- GaAlN2 (P3m1): SevenNet-0 (machine-learned potential) volume of the conventional unit cell 44.65 Å³, number of atoms in the cell 4
- ScAgIn2 (P4/mmm): r²SCAN unit-cell volume (Z = 1) 83.96 Å³
- TaWMo2Se8 (Pmm2): PBE+D3(BJ) unit-cell volume 241.0 Å³, number of formula units Z 1, volume per atom 20.09 Å³
- Cd2SnZnO4 (Pmm2): MACE-MPA-0 (machine-learned potential) cell volume V (8 atoms) 132.5 Å³
- ordered Hg0.5Zn0.5S0.5Te0.5 (R3m): MACE-MPA-0 (machine-learned potential) conventional cell volume (hexagonal axes) 681.2 Å³, number of atoms in the cell 24, volume per atom 28.38 Å³
- Ti3Si4 (I4/mmm): PET-OMat-S (machine-learned potential) cell volume (14 atoms) 207.5 Å³
- RuNi (R-3m): PET-OMat-S (machine-learned potential) unit cell volume (hexagonal axes) 150.2 Å³, number of formula units Z 6
- NaAgPuCl6 (P-31c): r2SCAN+rVV10 unit-cell volume (18 atoms) 465.7 Å³
- BaTiO3 (Amm2): PBEsol unit cell volume 127.8 Å³, number of formula units Z 2
- As2F8 (P1): r2SCAN+D4 volume of the conventional unit cell (10 atoms) 144.5 Å³
- Ge2Sn2STe3 (Pmmm): PBE unit cell volume 228.4 Å³, number of formula units Z 1
- SnPb5Si2 (P3m1): r2SCAN+SOC unit cell volume (8 atoms) 278.5 Å³
- Re13FeB6 (P3m1): PBE cell volume 238.4 Å³, number of atoms in the cell 20, volume per atom 11.92 Å³
- Ti3MnRh2Ga3 (P-62m): r²SCAN unit cell volume 129.5 Å³, number of atoms in the cell 9
- perovskite SrTaNO2 (I4/mcm): PET-MAD-S 1.6 (machine-learned potential) unit-cell volume 259.2 Å³, number of formula units Z 4, volume per atom 12.96 Å³
- ScGe3BiTe6 (R3m): LDA volume of the conventional unit cell (hexagonal axes) 933.6 Å³, number of formula units Z 3
- RbPaSe3 (P6_3/mmc): r2SCAN+rVV10 cell volume (10 atoms) 341.9 Å³, volume per atom 34.19 Å³
- SrHfP2 (R-3m): r²SCAN unit cell volume (hexagonal axes) 272.8 Å³, number of formula units Z 3, volume per atom 22.73 Å³
- La2MnZn3Ge4 (P-4m2): r²SCAN unit-cell volume (Z = 1) 198.6 Å³, volume per atom 19.86 Å³
- Zr3VBe3Si3 (Amm2): r²SCAN conventional cell volume 292.6 Å³, number of atoms in the cell 20
- Th2NbB6C3 (P6/mmm): PBEsol unit cell volume (12 atoms) 129.4 Å³
- PrNi5 (P6/mmm): AM05 conventional cell volume 81.30 Å³, number of formula units Z 1, volume per atom 13.55 Å³
- BaCdSe2O8 (P-1): PBEsol unit cell volume (Z = 1) 174.2 Å³, volume per atom 14.52 Å³
- MgPb (Pmma): PET-MAD-S 1.6 (machine-learned potential) (remark: doubtful) conventional cell volume 102.4 Å³, number of formula units Z 2, volume per atom 25.60 Å³